First-principles data

IrCu2Ni [I4/mmm] by DFT-PBEsol -> unit-cell volume (8 atoms) 95.29 Å³
BiInS3 [Pnma] by vdW-DF-cx -> unit-cell volume 472.4 Å³, number of atoms in the cell 20
GdNi2Si2 [I4/mmm] by DFT (r2SCAN) -> unit-cell volume 150.0 Å³, number of atoms in the cell 10, volume per atom 15.00 Å³
Ca3UN4 [I4/mmm] by DFT (r2SCAN) -> unit-cell volume (Z = 2) 235.5 Å³, volume per atom 14.72 Å³
Ba4AsBr5 [Immm] by MACE-MPA-0 (machine-learned potential) -> unit-cell volume 825.3 Å³, number of formula units Z 2
ScNi2Sb [Fm-3m] by DFT (r2SCAN) -> unit-cell volume 238.7 Å³, number of atoms in the cell 16
Nb3MoRu2 [Cmmm] by hybrid DFT (HSE06) -> unit-cell volume (Z = 2) 189.7 Å³, volume per atom 15.81 Å³
TiNi5Sb [P4/mmm] by SG4 -> unit-cell volume (7 atoms) 91.68 Å³
Ru4Al3Ga [Im-3m] by DFT-PBEsol -> unit-cell volume 211.5 Å³, number of formula units Z 2
Cd4Hg4TeS7 [P1] by PET-OMat-S (machine-learned potential) -> unit-cell volume 443.4 Å³, number of formula units Z 1
RuWCN [P6_3mc] by SevenNet-l3i5 (machine-learned potential) -> unit-cell volume (8 atoms) 83.20 Å³
ScFe7O12 [Cm] by PBE+U -> unit-cell volume (40 atoms) 428.4 Å³
Ag2ZnSnSeS3 [Cm] by r²SCAN+rVV10 -> unit-cell volume 372.6 Å³, number of formula units Z 2
Tl2MgUTe4 [P2/m] by r²SCAN+rVV10 -> unit-cell volume (8 atoms) 265.4 Å³, volume per atom 33.17 Å³
Cs4CdTe3 [P2_13] by r²SCAN+rVV10 -> unit-cell volume (32 atoms) 1547 Å³
CsPbH3 [Pm-3m] by r²SCAN+rVV10 -> unit-cell volume 97.15 Å³, number of atoms in the cell 5